formula  space group  theory  result
monoclinic Bi<sub>2</sub>CuSe<sub>4</sub>O<sub>12</sub>  #14  HSE  calculated smallest direct band-gap energy E<sub>g</sub>,dir 3.97 eV; calculated band gap in the presence of spin-orbit coupling 3.80 eV
monoclinic K<sub>2</sub>H<sub>4</sub>TeO<sub>6</sub>  #15  r²SCAN+rVV10  calculated smallest direct band-gap energy E<sub>g</sub>,dir 3.64 eV; calculated band gap in the presence of spin-orbit coupling 3.64 eV
SrAgMgF6  P42nm  HSE  calculated smallest direct band-gap energy E<sub>g</sub>,dir 2.56 eV
RbKTe5  Cm  HSE  calculated smallest direct band-gap energy E<sub>g</sub>,dir 0.93 eV; calculated band gap in the presence of spin-orbit coupling 0.61 eV; calculated spin-orbit-corrected direct band-gap energy 0.88 eV